Simulation summary

At the HSE06 level, the MgCdSi2P4(001) surface (No. 82) (terminated by a half-occupied layer of P over MgSi, from the bulk band edges) shows an E_vac − E_VBM of 6.2 eV.
At the r²SCAN level, Ba2Pb (No. 62) shows an avg. Bader charge (Ba) of 1.10 e and an avg. Bader charge (Pb) of -2.20 e.
At the r²SCAN level, the AlB2-type HoB2(10-11) surface (terminated by B over Ho) shows an electron work function of 3.3 eV.
According to r²SCAN, MgTaB4 (No. 191) has a DOS at the Fermi level (SOC included) of 0.29 per eV per atom and a SOC-corrected cohesive energy of 6.17 eV/atom.
According to PBEsol, CsCl-type YIr (remark: doubtful) has a DOS within ~0.2 eV of E_F of 0.244 states/eV per atom, a mean magnitude of the group velocity on the Fermi surface of 2.317 10⁵ m/s and a directionally averaged bare plasma frequency of 3.293 eV.
According to r2SCAN+rVV10, C28H24N2S2 (No. 2) has an energy above hull (E_hull) of 201 meV/atom, an energy of cohesion of 5.10 eV/atom and a volumetric mass density of 1.36 g/cm3.
According to r²SCAN, Zr2SnSb3 (No. 115) has a (ρλ)_max (worst transport axis) of 71.1 ×10⁻¹⁶ Ω m².
At the r2SCAN with HSE06 band edges level, a native Sr interstitial in Sr2Zr3O8 (No. 12) (remark: further charges may be stable) shows a zero-phonon line for hole capture in charge state +1 of 4.51 eV, a reorganization energy for hole capture by the q = +1 defect of 1.01 eV, a ⟨ħω⟩ (h⁺ capture, initial q = +1) of 63 meV, a lower bound on the Huang–Rhys factor S for hole capture in charge state +1 of 16.2, a classical barrier for nonradiative hole capture in charge state +1 of 3.02 eV and an emission peak energy for radiative hole capture in charge state +1 of 3.50 eV.